With DFT-r2SCAN, we obtain for Ba3Nb2O8 in C2/c, monoclinic a total magnetic moment of 0.00 μB/formula unit. With r²SCAN+rVV10, we obtain for Pt7Au2 in P-31m, trigonal a magnetic moment of 0.00 μB/formula unit. Calculations on Ba2CuTeO6 in C2/m, monoclinic with DFT (LDA) (remark: in its own antiferromagnetic order) yield a total magnetic moment of 0.00 μB/formula unit. Calculations on RhCuF8 in Imm2, orthorhombic with r²SCAN+rVV10 (remark: another spin order may be lower) yield a net moment per formula unit of 2.0 μB. With DFT-PBE, we obtain for ilmenite-type NaMnCl3 a magnetic moment per formula unit of 0.00 μB. With DFT-r2SCAN, we obtain for TlBC4N4 in I-4m2, tetragonal a total spin moment of 0.00 μB per formula unit. With DFT-r2SCAN, we obtain for Fe4Pd3Au in I4/mmm, tetragonal a net magnetic moment of 13.61 μB/formula unit. Calculations on PtSi15O32 in C2/m, monoclinic with r²SCAN0 yield a net magnetic moment of 0.00 μB per formula unit. With HISS, we obtain for Co2Al2SiGe in Imma, orthorhombic (remark: another spin order may be lower) a net magnetic moment of 1.24 μB/formula unit. Calculations on Hf2TaTe2 in I4/mmm, tetragonal with r²SCAN+rVV10 yield a total magnetic moment of 0.00 μB/formula unit. With r²SCAN+U, we obtain for Co5O8 in Cmc21, orthorhombic a net moment per formula unit of 0.00 μB. With DFT-r2SCAN, we obtain for Ag2GeTeS2 in Cmc21, orthorhombic a magnetic moment of 0.00 μB/formula unit. Calculations on BaMoO3Cl2 in P1, triclinic with r²SCAN+rVV10 yield a total magnetic moment of 0.00 μB per formula unit. Calculations on K4Fe12O19(OH)2 in C2/m with r²SCAN+U yield a net magnetic moment of 0.00 μB/formula unit. Calculations on K2NiF4-type Ca2GeO4 in I4/mmm, tetragonal with r²SCAN+rVV10 yield a net moment of 0.00 μB/formula unit. Calculations on MnSb2S4 in Ibam, orthorhombic with r²SCAN+rVV10 yield a total magnetic moment of 0.00 μB/formula unit. With DFT-r2SCAN, we obtain for ZnNi3Fe2O8 in R-3m, rhombohedral (remark: the magnetic order is undecided) a net moment per formula unit of 6.00 μB. With DFT-PBEsol, we obtain for CdCo3O4 in Cm, monoclinic (remark: not the ground state) a total magnetic moment of 8.99 μB/formula unit. Calculations on Li2Fe4O7 in P21 with r²SCAN+U yield a total spin moment per formula unit of 0.00 μB. Calculations on Ta8W in P-31m with DFT-r2SCAN yield a magnetic moment per formula unit of 0.00 μB. With DFT-r2SCAN, we obtain for Ag11Mg11Fe3AlO3F39 in P1, triclinic (remark: the magnetic order is undecided) a total magnetic moment per formula unit of 5.00 μB. With DFT-r2SCAN, we obtain for Sr2HgGe in Fm-3m, cubic a net magnetic moment per f.u. of 0.00 Bohr magnetons. With DFT-r2SCAN, we obtain for Th2GeN6Te in R-3, rhombohedral a magnetic moment of 0.00 μB per formula unit. Calculations on Ba4Zr3O10 in I4/mmm, tetragonal with DFT-HSE06 yield a magnetic moment per formula unit of 0.00 μB.